- monoclinic AlLiNa₂Cl₆ (space group P2₁/c), temperature: 300: Boltzmann equation in r²SCAN r2SCAN Boltzmann-equation mean phonon linewidth relative to frequency at 300 K 11.7 %